Computed values

Task: estimate the r2SCAN+rVV10 result for RuRhNi2 in I-4m2.
Answer: cell volume V (Z = 2) 95.53 Å³

Q: What does SevenNet-0 (machine-learned potential) give for orthorhombic Y₃Al₂N₅ in Immm?
A: The cell volume V is 251.1 Å³, the number of formula units Z is 2 and the volume per atom is 12.56 Å³.